Simulation summary

r²SCAN+rVV10 with HSE06 band edges run on CaAcAgTe3 (P21/m), Mg on Ac's site, in the growth that favours it most finished: formation energy with the Fermi level at midgap = 0.98 eV
r²SCAN run on amorphous Si-C (38 at.% C, balance Si, mass density 2.555 g cm⁻³) (remark: a learned potential made the glass) finished: static relative permittivity = 15.059
PET-OMat-S (machine-learned potential) run on RuRh4Ni5 (P3m1), +2.25% biaxial strain in the (0001) plane finished: E(ε) − E(0) = 14.92 meV per atom, mean in-plane stress σ∥ (positive = tensile) = 7.925 GPa
GGA-PBEsol run on Hg3SSe2 (P3m1, trigonal), uniaxially strained by +2% along [0001] finished: average volume per atom = 28.0 Å³/atom
PBE0 run on beta-Ga2O3 (C2/m, monoclinic), F_{O}-V_{O} complex finished: pairing energy ((F_{O}-V_{O})^{+3} formed from F_{O}^{+1} + V_{O}^{+2}, positive if bound) = -0.70 eV, pairing energy ((F_{O}-V_{O})^{+1} formed from F_{O}^{+1} + V_{O}^{0}, positive if bound) = 0.33 eV
HSE06 + SOC run on BaPtF6 (R-3m), holes (remark: The holes are so heavy that they may hop rather than move in bands, which the calculation assumes) finished: absolute Seebeck coefficient S(T = 900 K) at doping level N = 1e+18 cm⁻³ = 837 μV/K, absolute Seebeck coefficient S(T = 900 K) at doping level N = 1e+19 cm⁻³ = 639 μV/K, absolute Seebeck coefficient S(T = 900 K) at doping level N = 1e+20 cm⁻³ = 441 μV/K, absolute Seebeck coefficient S(T = 900 K) at doping level N = 1e+21 cm⁻³ = 238 μV/K
r²SCAN run on YTiSbO6 (P-31c, trigonal), at T = 600 K finished: κL ∥ a (within one 100 nm grain) = 3.4 W m-1 K-1, grain-interior phonon thermal conductivity parallel to b at 100 nm grain size = 3.4 W m-1 K-1, lattice contribution to the thermal conductivity along c within one grain of size 100 nm = 2.8 W m-1 K-1
r²SCAN+U run on In2WO4 (P-3m1, trigonal) finished: energy offset between the first and second valence bands = 0.63 eV